Simulation summary

crystal, symmetry, case, functional, remark, result
"melt-quenched amorphous Si–B–P–O (19.5 at.% Si, 7.7 at.% B, 6.4 at.% P and 66.4 at.% O)", -, -, r2SCAN+rVV10, a learned potential made the glass, vibrational entropy at 300 K 1.68 k_B per atom; zero-point energy 110 meV/atom
MgAg6Au, "P4/mmm, #123", -, r2SCAN meta-GGA, -, energy above hull 64 meV/atom; cohesive energy 2.88 eV/atom; states at Fermi level 0.25 per eV per atom; unenhanced Sommerfeld coefficient 4.80 mJ/(mol K²); density 10.37 g/cm³; formation energy with spin-orbit coupling -0.088 eV/atom
Hf2Rh5As, "Pbam, #55", -, r2SCAN meta-GGA, -, energy above hull 0.0 meV/atom; cohesive energy 6.26 eV/atom; states at Fermi level 0.07 per eV per atom; unenhanced Sommerfeld coefficient 1.28 mJ/(mol K²); density 12.97 g/cm³; formation energy with spin-orbit coupling -0.911 eV/atom
TaPd, "P4/nmm, #129", "(100) face, 4.9 Å thick layer", PBEsol+DMFT, -, electronic heat capacity coefficient γ 3.500 mJ/(mol K²)
Pd8GaTe2, "Immm, #71", -, r2SCAN meta-GGA, -, energy above hull 49 meV/atom; cohesive energy 3.98 eV/atom; states at Fermi level 0.51 per eV per atom; unenhanced Sommerfeld coefficient 13.3 mJ/(mol K²); density 10.54 g/cm³; formation energy with spin-orbit coupling -0.321 eV/atom
Li2Pd3P, R-3m, -, r2SCAN meta-GGA, -, energy above hull 45 meV/atom; cohesive energy 3.76 eV/atom; states at Fermi level 0.29 per eV per atom; unenhanced Sommerfeld coefficient 4.08 mJ/(mol K²); density 6.65 g/cm³
melt-quenched amorphous GeAsTe (atomic ratio Ge:As:Te = 20:19:61), -, -, r2SCAN+rVV10, a learned potential made the glass, vibrational entropy at 300 K 5.57 k_B per atom; zero-point energy 20.9 meV/atom
CoPdIrO6, "P-31c, #163", -, r2SCAN+U, -, energy above hull 84 meV/atom; states at Fermi level 0.09 per eV per atom; unenhanced Sommerfeld coefficient 1.89 mJ/(mol K²); density 7.79 g/cm³; formation energy with spin-orbit coupling -0.816 eV/atom
MnNb2Se6, "C2/m, #12", -, r2SCAN+rVV10, -, energy above hull 61 meV/atom; cohesive energy 4.53 eV/atom; states at Fermi level 0.05 per eV per atom; unenhanced Sommerfeld coefficient 1.08 mJ/(mol K²); density 5.92 g/cm³
Ba3Zn2Ga4, "P-6m2, #187", -, "r2SCAN+rVV10, harmonic", -, "top of the phonon spectrum by r2SCAN 212 cm⁻¹; vibrational entropy at 298 K by r2SCAN 400.5 J/(mol K); most imaginary phonon (negative, or 0 if there is none) by r2SCAN 0 cm⁻¹; mean frequency of Zn's vibrations by r2SCAN 110 cm⁻¹; mean force constant of Zn by r2SCAN 54 N/m"
Ni3Cu4, C2/m, "(100) surface, 10.8 Å film", PBEsol+DMFT, -, electronic heat capacity coefficient γ 76.51 mJ/(mol K²)
Pd2NiAu, P4/mmm, -, PBEsol+DMFT, -, electronic heat capacity coefficient γ 30.696 mJ/(mol K²)